With r2SCAN, we obtain for Zr on Al's site next to a vacancy of Al in wurtzite AlN (P63mc) a lowest energy found relative to the nearest pair (charge -2, 4.37 Å apart) of 0.97 eV.
Calculations on N replacing As neighboring Mg replacing Ga in GaAs with r2SCAN yield a lowest energy found relative to the nearest pair (charge -1, 4.7 Å apart) of 0.90 eV.
Calculations on Zr on Y's site next to Zr on Y's site in cubic Y2O3 (Ia-3) with r2SCAN yield a lowest energy found relative to the nearest pair (charge +2, 5.31 Å apart) of -0.09 eV and a lowest energy found relative to the nearest pair (charge +2, 5.35 Å apart) of -0.11 eV.
Calculations on N replacing O neighboring N replacing O in HfSiO4 (I41/amd) with r2SCAN yield a lowest energy found relative to the nearest pair (charge -2, 3.36 Å apart) of -0.14 eV, a lowest energy found relative to the nearest pair (charge -2, 4.03 Å apart) of 0.04 eV, a lowest energy found relative to the nearest pair (charge -2, 4.14 Å apart) of -0.15 eV, a lowest energy found relative to the nearest pair (charge -2, 4.19 Å apart) of 0.06 eV, a lowest energy found relative to the nearest pair (charge -2, 4.53 Å apart) of -0.15 eV and a lowest energy found relative to the nearest pair (charge -2, 4.9 Å apart) of -0.12 eV.
With r2SCAN, we obtain for P replacing Si neighboring B replacing Si in zinc-blende Si0.5Ge0.5 (ordered alloy phase) (remark: B_Si–P_Si(0) can rearrange into a lower defect) a lowest energy found relative to the nearest pair (charge 0, 5.55 Å apart) of 0.08 eV.
Calculations on Zn replacing Ga neighboring Zn replacing Ga in GaP with r2SCAN yield a lowest energy found relative to the nearest pair (charge -2, 5.45 Å apart) of -0.12 eV.
With r2SCAN, we obtain for a Sc vacancy neighboring an O vacancy in cubic Sc2O3 a lowest energy found relative to the nearest pair (charge -1, 4.65 Å apart) of 1.32 eV and a lowest energy found relative to the nearest pair (charge -1, 4.8 Å apart) of 0.98 eV.
Calculations on N on O's site next to N on O's site in monoclinic HfO2 (P21/c) with r2SCAN yield a lowest energy found relative to the nearest pair (charge -2, 3.64 Å apart) of -0.02 eV and a lowest energy found relative to the nearest pair (charge -2, 3.84 Å apart) of -0.04 eV.
With r2SCAN, we obtain for a C vacancy neighboring As replacing Si in 4H-SiC (P63mc) a lowest energy found relative to the nearest pair (charge +1, 3.61 Å apart) of 1.75 eV and a lowest energy found relative to the nearest pair (charge +1, 3.62 Å apart) of 1.71 eV.
With r2SCAN, we obtain for Mg replacing Ga neighboring In replacing Ga in GaN a lowest energy found relative to the nearest pair (charge -1, 4.5 Å apart) of -0.03 eV.
Calculations on S replacing P neighboring Mg replacing In in InP with r2SCAN yield a lowest energy found relative to the nearest pair (charge 0, 4.9 Å apart) of 0.36 eV.